Simulation summary

ferric arsenate (space group P3121); r2SCAN+U; bulk elastic modulus: 25 GPa
GaAlO2 (space group R-3m); DFT (r2SCAN); EFG tensor eigenvalue V_zz for O: 2.91 ×10²¹ V/m²; η_Q(O): 0.00; magnitude of C_Q(O): 1.80 MHz; maximum oxygen nuclear quadrupole resonance (NQR) frequency: 0.540 MHz
HfPoSe4 (space group P2/m); r2SCAN shifted to the HSE06 gap with spin–orbit coupling; static refractive index n(0): 3.71; ε_∞: 13.7; 589 nm refractive index: 4.42; long-wavelength Δn: 0.864; 589 nm birefringence: 1.591; direct absorption onset at α = 1 μm⁻¹: 1.21 eV
X1-erbium monosilicate; DFT (r2SCAN); bulk elastic modulus: 147 GPa
NiAu2 (space group Cmmm), ordered Cmmm structure; DFT (r2SCAN); computed band gap: 0.00 eV
MnCu5Sn2 (space group P4/mmm); r2SCAN with spin–orbit coupling; spin contribution to the magnetization: 0.39 T
PaCoPN (space group P4/nmm); DFT (r2SCAN); DOS at E_F with SOC: 0.68 per eV per atom
SiC (100) [F-43m]/tetragonal AuI (001) stack; r2SCAN+rVV10; ideal work of separation (W_sep): 1.39 J m-2; minimum distance across the interface d_min: 2.25 angstrom; interface dipole barrier: -0.20 eV
SrBi2O4 (space group R-3m), Bi-site Ge (Ge(Bi)), 1/8 substitution; r2SCAN+D3(BJ); substitutional energy: -1.28 eV
C6H4IN3 (space group P21/c); r2SCAN+rVV10; m_e* (16° from [100]): 1.8 m_e; electron effective mass along [010]: 2.0 m_e; electron effective mass at 16° from the normal to the ab plane: 3.9 m_e
interface of Si0.625Ge0.375 with Si0.375Ge0.625 on Si(001); HSE06 with spin–orbit coupling; band offset CBM(Si0.375Ge0.625) − CBM(Si0.625Ge0.375): 0.101 eV; band offset VBM(Si0.625Ge0.375) − VBM(Si0.375Ge0.625): -0.265 eV; computed energy gap of Si0.625Ge0.375: 0.856 eV; computed energy gap of Si0.375Ge0.625: 0.693 eV
PrAlH6 (space group R-3m); r2SCAN shifted to the HSE06 gap (remark: 4f levels left out); direct absorption onset at α = 1 μm⁻¹: 3.79 eV; computed blueshift of the absorption onset from the bandgap: 0.81 eV; direct absorption onset at α = 10 μm⁻¹: 4.06 eV; direct contribution to the absorption coefficient at 589 nm: 0.00 per μm; ideal solar cell efficiency for a 0.5 μm thick absorber with direct absorption only: 0.2 %
Au2ZrAl (space group Fm-3m), (111)-oriented surface; DFT (r2SCAN); γ_surf: 1.25 J m-2
Dy2SnS5 (space group Pbam), temperature: 300 K; DFT (r2SCAN); Λ_median of heat-carrying phonons: 33 nm; median speed of heat-carrying phonons: 2.5 km/s; median lifetime of the phonons responsible for heat conduction: 13 ps
Ga–As–Te glass (17 at.% Ga, 50 at.% As and 33 at.% Te); r2SCAN+rVV10 (remark: a learned potential made the glass; this method failed its lab check; its conductivities tend to be low); vibrational thermal conductivity at 100 K in the Allen–Feldman model: 0.138 W/m-K; vibrational thermal conductivity at 150 K in the Allen–Feldman model: 0.146 W/m-K; vibrational thermal conductivity at 200 K in the Allen–Feldman model: 0.149 W/m-K; vibrational thermal conductivity at 250 K in the Allen–Feldman model: 0.151 W/m-K; vibrational thermal conductivity at 400 K in the Allen–Feldman model: 0.153 W/m-K; vibrational thermal conductivity at 500 K in the Allen–Feldman model: 0.153 W/m-K
Sc2MgAg (space group P4/mmm); DFT (r2SCAN) (remark: metallic, and in good metals electrons carry most of the heat); Pugh ratio (K/G): 1.54; speed of sound (longitudinal): 5.37 km/s; transverse sound velocity: 3.17 km/s; v_m: 3.51 km/s; Debye temperature θ_D: 378 K; minimal lattice thermal conductivity (k_min): 0.85 W/m-K